DFT (r2SCAN) predicts that WOs2Ga (space group P4/mmm) has a unit-cell volume of 57.57 Å³, a number of atoms in the cell of 4 and a volume per atom of 14.39 Å³.

DFT (r2SCAN) gives Cs2Ba2Ca3H8S2 (space group I4/mmm) a unit-cell volume (34 atoms) of 726.9 Å³.

HISS predicts that tetragonal Fe4TiSi3 (space group P4/mmm) has a unit-cell volume (8 atoms) of 82.62 Å³.

DFT (r2SCAN) gives orthorhombic Nb4Pd (space group Fmmm) a unit-cell volume of 345.8 Å³ and a number of formula units Z of 4.

DFT (r2SCAN) gives cubic CaLaZnIn (space group F-43m) a unit-cell volume (16 atoms) of 447.0 Å³.

DFT (PBEsol) gives Mo2ZnC (space group P-6m2) a unit-cell volume (Z = 1) of 50.99 Å³.

DFT (r2SCAN) predicts that rhombohedral K2Ba3O4 (space group R-3m) has a unit-cell volume (hexagonal axes, Z = 3) of 578.1 Å³ and a volume per atom of 21.41 Å³.

PET-OMat-S (machine-learned potential) predicts that delafossite AgAlO2 (space group R-3m) has a unit-cell volume (hexagonal axes) of 129.8 Å³, a number of formula units Z of 3 and a volume per atom of 10.82 Å³.

DFT (PBE) predicts that tetragonal CoBeB (space group P4/nmm) has a unit-cell volume of 45.78 Å³, a number of atoms in the cell of 6 and a volume per atom of 7.630 Å³.

hybrid DFT (HSE06) gives tetragonal TiCuAl2 (space group P4/mmm) a unit-cell volume (Z = 1) of 58.34 Å³.

DFT (PBEsol) predicts that Pt2IrZn (space group Cmmm) has a unit-cell volume of 114.4 Å³ and a number of formula units Z of 2.

r2SCAN+U gives BaCr2RuO6 (space group Pnma) a unit-cell volume of 1122 Å³ and a number of atoms in the cell of 80.

r2SCAN+rVV10 gives rhombohedral Sr3(AsO4)2 (space group R-3m) a unit-cell volume (hexagonal axes, Z = 3) of 534.7 Å³.

PET-MAD-S 1.6 (machine-learned potential) gives AgAlMo2O8 (space group P2) a unit-cell volume (12 atoms) of 132.9 Å³ and a volume per atom of 11.08 Å³.

hybrid DFT (HSE06) predicts that hexagonal Mg4IrAuIn2 (space group P-6m2) has a unit-cell volume (Z = 1) of 160.3 Å³.

r2SCAN+rVV10 gives monoclinic Ba6As2NBr3 (space group C2/m) a unit-cell volume of 839.3 Å³ and a number of atoms in the cell of 24.

DFT (PBEsol) gives triclinic AlPS2Se2 (space group P1) a unit-cell volume (6 atoms) of 142.5 Å³ and a volume per atom of 23.75 Å³.

DFT (r2SCAN) predicts that hexagonal CsVF3 (space group P6_3/mmc) has a unit-cell volume of 181.1 Å³ and a number of formula units Z of 2.

DFT (PBE) predicts that monoclinic Ir2PdNiSi4 (space group Pm) has a unit-cell volume (8 atoms) of 114.0 Å³.

hybrid DFT (HSE06) predicts that cubic LiCo4AlO8 (space group F-43m) has a unit-cell volume (Z = 4) of 495.6 Å³ and a volume per atom of 8.850 Å³.

DFT (r2SCAN) gives tetragonal VMn2Ru3 (space group P4/mmm) a unit-cell volume (Z = 1) of 81.00 Å³.

DFT (PBEsol) gives L12 ScAl3 a unit-cell volume of 67.56 Å³ and a number of formula units Z of 1.

WC gives monoclinic CdMgZnSSe2 (space group Cc) a unit-cell volume of 583.5 Å³ and a number of formula units Z of 4.

DFT (PBEsol) predicts that cubic HfN (space group F-43m) has a unit-cell volume of 116.1 Å³ and a number of formula units Z of 4.

DFT (r2SCAN) predicts that hexagonal SrIr3Ga2 (space group P6/mmm) has a unit-cell volume (6 atoms) of 106.3 Å³.

DFT (r2SCAN) predicts that Pd14GaAl (space group P4/mmm) has a unit-cell volume of 235.7 Å³ and a number of formula units Z of 1.

DFT (r2SCAN) gives VAl4 (space group Cm) a unit-cell volume of 464.7 Å³, a number of formula units Z of 6 and a volume per atom of 15.49 Å³.

PET-OMat-S (machine-learned potential) predicts that V15Fe (space group Cmmm) has a unit-cell volume (Z = 2) of 421.5 Å³.

PET-OMAD-S (machine-learned potential) gives orthorhombic Ga5Al3As8 (space group Amm2) a unit-cell volume of 729.6 Å³ and a number of formula units Z of 2.

r2SCAN+rVV10 predicts that hexagonal Tl5Pb3Br12 (space group P-62m) has a unit-cell volume of 679.4 Å³ and a number of atoms in the cell of 20.

DFT (r2SCAN) predicts that orthorhombic Zr2B3 (space group Cmcm) has a unit-cell volume (Z = 4) of 231.4 Å³.

r2SCAN+rVV10 gives orthorhombic Ca5In2Bi6 (space group Pbam) a unit-cell volume (Z = 2) of 819.8 Å³ and a volume per atom of 31.53 Å³.